DFT results

Nd3MnAlS7 (space group P6_3); r2SCAN; lowest magnon velocity 1.5 km/s